ZnMgO2 (Pmmn) by rigid-ion Morse (force field) -> cell volume 74.30 Å³, number of formula units Z 2
Ca2VO4 (Fd-3m) by hybrid DFT (HSE06) -> cell volume (Z = 8) 737.5 Å³
Ga5Ti2 (P4/mbm) by DFT-PBEsol -> cell volume 227.2 Å³, number of formula units Z 2, volume per atom 16.23 Å³
IrSr2O5 (Pnma) by DFT (r2SCAN) -> cell volume 433.0 Å³, number of formula units Z 4
MnTa2O6 (C2/m) by DFT-PBE -> cell volume 234.0 Å³, number of atoms in the cell 18
bismuth tellurobromide (BiTeBr) (P3m1) by r2SCAN+rVV10 -> cell volume (Z = 1) 105.2 Å³
NaZn2InTe4 (I-4) by r2SCAN+rVV10 -> cell volume 516.5 Å³, number of atoms in the cell 16
BaKP (F-43m) by PET-MAD-S 1.6 (machine-learned potential) -> cell volume (Z = 4) 441.5 Å³
Ir4InBa5O18 (P1) by DFT (r2SCAN) -> cell volume 428.1 Å³, number of atoms in the cell 28
eta-Sn4Au (Ccce) by SevenNet-0 (machine-learned potential) -> cell volume 529.8 Å³, number of atoms in the cell 20
Ti2HfCN2 (P-3m1) by PET-OMat-S (machine-learned potential) -> cell volume 63.59 Å³, number of formula units Z 1
KAgI2 (Cmc21) by DFT-PBEsol -> cell volume (16 atoms) 588.6 Å³
CoBeO2 (P41212) by r2SCAN+U -> cell volume 149.4 Å³, number of atoms in the cell 16, volume per atom 9.340 Å³
HfSi2N4 (Pm) by DFT-PBEsol -> cell volume (14 atoms) 168.7 Å³
Sn4S5 (I4/m) by r2SCAN+rVV10 -> cell volume (Z = 2) 432.7 Å³
Al9WTa2 (Fmmm) by optB88-vdW -> cell volume (Z = 4) 751.7 Å³
Ca2SrBa9 (P4/mmm) by DFT (r2SCAN) -> cell volume 746.8 Å³, number of atoms in the cell 12
silicon disulfide (SiS2) (C2) by TM -> cell volume (24 atoms) 636.2 Å³, volume per atom 26.51 Å³
CoScNa2O4 (P2/m) by hybrid DFT (HSE06) -> cell volume (Z = 1) 84.00 Å³
Na2TaNbO6 (P4/mmm) by optB88-vdW -> cell volume (10 atoms) 125.2 Å³, volume per atom 12.52 Å³
wurtzite gallium nitride by DFT-PBEsol -> cell volume 45.54 Å³, number of formula units Z 2
ordered AlP0.5As0.5 (Pmn21) by DFT (r2SCAN) -> cell volume 173.0 Å³, number of atoms in the cell 8
AlAsO4 (Cmmm) by DFT (r2SCAN) -> cell volume 107.4 Å³, number of atoms in the cell 12, volume per atom 8.950 Å³
LaYPtRh (Amm2) by HSEsol -> cell volume 177.9 Å³, number of atoms in the cell 8, volume per atom 22.24 Å³